{"formula": "VW2C2", "sg": "Immm", "xc": "HSE12s+SOC", "average volume per atom [A^3/atom]": 10.9}
{"formula": "Tl2USb2S6", "sg": "P-1", "xc": "r2SCAN+rVV10", "E above hull [meV per atom]": 44, "cohesive energy [eV atom⁻¹]": 3.91, "ρ [g cm⁻³]": 5.76, "formation energy with SOC [eV atom⁻¹]": -0.719}
{"formula": "TiGeSi", "sg": "C2/c", "xc": "DFT-r2SCAN", "mean atoms-in-molecules (AIM) basin volume for Ti [Å^3]": 10.2, "mean atoms-in-molecules (AIM) basin volume for Ge [Å^3]": 17.4, "mean atoms-in-molecules (AIM) basin volume for Si [Å^3]": 17.2}
{"formula": "Ga7AlP8", "sg": "F-43m", "case": "holes", "xc": "PBEsol on HSE06 bands+SOC", "remark": "The power factor isn't converged with the carriers' mesh of wavevectors", "phonon cutoff energy [meV]": 56}
{"formula": "Cu5Si", "sg": "P-62m", "case": "-2% uniaxial strain along [11-20]", "xc": "PET-MAD-S 1.6 (machine-learned potential)", "ΔE vs. the undeformed cell [meV per atom]": 2.382, "applied uniaxial stress (σ > 0 for tension) [GPa]": -3.247}
{"formula": "Hf6GaP2", "sg": "P-62m", "xc": "DFT-r2SCAN", "modulus of rigidity [GPa]": 85.6, "Young's modulus (Y) [GPa]": 215, "Poisson's ratio σ": 0.26, "ρ [g cm⁻³]": 12, "hydrostatic bulk modulus [GPa]": 147, "universal elastic anisotropy index": 0.10}
{"formula": "MnCoFePt5Pd2Ni2", "sg": "Pm", "xc": "DFT-PBEsol", "mean bond length at the Fe site for 12-fold coordination [angstrom]": 2.633, "mean bond length at the Pt site for 12-fold coordination [angstrom]": 2.680}
{"formula": "BeSnAsP", "sg": "I2_12_12_1", "xc": "r2SCAN+SOC", "remark": "The undoped crystal's own electrons and holes change the coefficient by 10 μV/K or more up to 10¹⁸ per cm³ at 900 K, and the second set's often at heavier doping and lower temperature too. Those values hang on the gap, and on giving electrons and holes the same relaxation time. r2SCAN usually makes a gap too narrow. HSE06 gives these bands a gap of 1.33 eV", "undoped electrical conductivity over relaxation time at 600 K [×10¹⁸ per Ω m s]": 0.00043, "undoped electrical conductivity over relaxation time at 900 K [×10¹⁸ per Ω m s]": 0.020}
{"formula": "dizirconium silicide contact to silicon(110), with segregated In", "xc": "r2SCAN with HSE06 band edges", "remark": "this method failed its lab check", "Schottky barrier Φ_n [eV]": 0.40, "Schottky barrier Φ_p [eV]": 0.72}
{"formula": "Sr2Au4InGe3", "sg": "P-4m2", "xc": "DFT-r2SCAN", "energy width ΔE of the hyperbolic window [eV]": 0.00, "mean imaginary dielectric constant ε₂ due to interband transitions at wavelengths of 800 to 2500 nm": 30}
{"formula": "monoclinic HfO2", "case": "Nb-Y pair (Nb_Hf–Y_Hf)", "xc": "DFT-HSE06", "charge-state transition level (0/+1) referenced to the VBM [eV]": 0.28, "charge-state transition level (0/+1) under the CBM [eV]": 5.41, "charge-state transition level (−1/0) referenced to the VBM [eV]": 4.02, "charge-state transition level (−1/0) under the CBM [eV]": 1.67, "charge-state transition level (−2/−1) referenced to the VBM [eV]": 4.76, "charge-state transition level (−2/−1) under the CBM [eV]": 0.93}
{"formula": "tetragonal tin(101) on trigonal Co2AlSi2(0001)", "xc": "r2SCAN+rVV10", "W_sep [J/m^2]": 1.73, "minimum distance across the interface d_min [angstrom]": 2.62, "contact potential difference (CPD) [eV]": -1.04}
{"formula": "BaZnMnTe3", "sg": "Cmcm", "xc": "r2SCAN+rVV10 and PBEsol+U", "frequency of the highest polar LO mode [1/cm]": 197}
{"formula": "MoRu", "sg": "Pmma", "xc": "HSE12s", "average volume per atom [A^3/atom]": 14.2}
{"formula": "CuZnPtO4", "sg": "Imma", "case": "at 600 K", "xc": "DFT-r2SCAN", "cubic anharmonic force as a percentage of the harmonic force at classical thermal displacements": 21, "four-phonon scattering as a percentage of all scattering of heat-carrying phonons": 10, "off-diagonal contribution to lattice thermal conductivity in percent": 3}
{"formula": "Ba2GaAsP", "sg": "Pmmn", "xc": "r2SCAN+rVV10", "plasma frequency ω_p [eV]": 3.41, "r.m.s. Fermi speed [×10⁵ m/s]": 6.11, "λ × ρ_0 [×10⁻¹⁶ Ω m²]": 29.1, "minimum plasma energy ħω_p [eV]": 1.24, "largest principal plasma frequency [eV]": 5.38, "electrical resistivity times electron mean free path (ρ·λ) for transport along the best axis [×10⁻¹⁶ Ω m²]": 12.6}
{"formula": "Ba2Zn3Ga4Ge", "sg": "P-4m2", "xc": "DFT-r2SCAN", "ρ [g cm⁻³]": 6.21}
{"formula": "MgSeO4", "sg": "Pnma", "case": "native Mg interstitial", "xc": "r2SCAN with HSE06 band edges", "remark": "further charges may be stable", "charge-state transition level (+1/+2) referenced to the VBM [eV]": 3.11, "charge-state transition level (+1/+2) under the CBM [eV]": 2.51, "charge-state transition level (0/+1) referenced to the VBM [eV]": 3.60, "charge-state transition level (0/+1) under the CBM [eV]": 2.03}
{"formula": "palmierite (K2Pb(SO4)2)", "case": "p-type transport", "xc": "HSE06+SOC", "S (300 K, doping 1e+18 cm⁻³) [μV K⁻¹]": 718, "S (300 K, doping 1e+19 cm⁻³) [μV K⁻¹]": 520, "S (300 K, doping 1e+20 cm⁻³) [μV K⁻¹]": 322, "S (300 K, doping 1e+21 cm⁻³) [μV K⁻¹]": 128}
{"formula": "MnAsS", "sg": "Pmn2_1", "xc": "DFT-r2SCAN", "formation enthalpy [eV atom⁻¹]": -0.53}
{"formula": "CuZn2Ga8", "sg": "C2/m", "xc": "DFT-r2SCAN", "electronic DOS at the Fermi energy [per eV per atom]": 0.26}
{"formula": "Ta5NbW6", "sg": "Immm", "xc": "DFT-r2SCAN", "unscreened intraband plasma energy [eV]": 7.62, "lowest unscreened intraband plasma energy over electric-field directions [eV]": 7.44, "−ε_1/ε_2 at 633 nm": 0.23, "solar-weighted absorptance of an optically thick sample [%]": 35, "light transmittance τ_v of a 10 nm layer [%]": 28, "energy width ΔE of the hyperbolic window [eV]": 0.00}
{"formula": "SnPbGe2Si8", "sg": "P1", "xc": "DFT-HSE06", "formation enthalpy [eV atom⁻¹]": 0.12}
{"formula": "Y3Rh2Cu", "sg": "P-3m1", "xc": "DFT-r2SCAN", "modulus of rigidity [GPa]": 40, "Young's modulus (Y) [GPa]": 106}